Calculated properties

## TiWFe$_4$ [F$\bar{4}$3m]
r2SCAN results
imaginary dielectric function ε$_2$ (interband only) at 0.5 eV: 50
imaginary dielectric function ε$_2$ (interband only) at 0.75 eV: 58
imaginary dielectric function ε$_2$ (interband only) at 1 eV: 56
imaginary dielectric function ε$_2$ (interband only) at 1.25 eV: 41
imaginary dielectric function ε$_2$ (interband only) at 1.5 eV: 31
imaginary dielectric function ε$_2$ (interband only) at 2 eV: 33

## SrCaTe4 [P4/nbm]
r2SCAN+rVV10 results
energy separation between the two highest valence bands: 0.40 eV

## BaSbF$_5$ [Pbcm], neutral F vacancy ($\mathrm{V_{F}}$), 4d site (0.12, 0.2, 0.25), under F-rich conditions
r2SCAN results
E$_{form}$: 5.23 eV

## Ti3Te4 [P63/m]
r2SCAN+rVV10 results
mean Ti Bader volume: 11.6 Å³
mean Te Bader volume: 35.7 Å³

## Fe15Pd44B [P4/m]
r2SCAN results
magnetic moment: 1.10 μB per atom

## BaCaSn$_3$O$_8$ [Cm]
PBEsol results
lowest optical phonon frequency at Γ (imaginary shown as negative): 100.6 cm⁻¹
mean clamped-ion dielectric constant: 3.851
zero-frequency electronic refractive index (directional average): 1.962

## Li2NbBr6 [R-3]
r2SCAN+rVV10 results
ΔE$_{hull}$: 16 meV/atom
atomization energy per atom: 3.44 eV per atom
crystal density: 4.19 g cm⁻³

## MgNi$_2$H$_3$ [Cmce]
r2SCAN with spin–orbit coupling results
remark: The undoped crystal's own electrons and holes change the coefficient by 10 μV/K or more up to 10²⁰ per cm³ at 300 K, up to 10²¹ at 600 K and up to 10²¹ at 900 K, and the second set's often at heavier doping and lower temperature too. Those values hang on the overlap, and on giving electrons and holes the same relaxation time. r2SCAN can close a real gap
S (undoped, τ ∝ 1/DOS, 300 K): -16 μV K⁻¹
S (undoped, τ ∝ 1/DOS, 600 K): -32 μV K⁻¹
S (undoped, τ ∝ 1/DOS, 900 K): -46 μV K⁻¹

## YRhBC [P4/nmm]
r2SCAN results
heat of formation: -0.63 eV per atom

## CrF$_5$ [P2$_1$]
r2SCAN+U+rVV10 shifted to the HSE06 gap results
absorption threshold for vertical transitions at α = 1 μm⁻¹: 3.04 eV
calculated offset of the absorption onset above the band gap: 0.02 eV
absorption threshold for vertical transitions at α = 10 μm⁻¹: 4.94 eV
direct-transition absorption coefficient α(589 nm): 0.00 per μm
theoretical maximum power conversion efficiency of a 0.5 μm thick solar cell from direct absorption: 3.2 %

## GeSi [P-6m2]
r2SCAN shifted to the HSE06 gap results
calculated offset of the absorption onset above the band gap: 1.40 eV
absorption threshold for vertical transitions at α = 10 μm⁻¹: 2.73 eV
direct-transition absorption coefficient α(589 nm): 0.28 per μm
theoretical maximum power conversion efficiency of a 0.5 μm thick solar cell from direct absorption: 6.4 %

## MnFe3Co2Pt4 [Pmm2]
PET-OMat-S (machine-learned potential) results
lowest optical phonon frequency at Γ (imaginary shown as negative): 53.09 cm⁻¹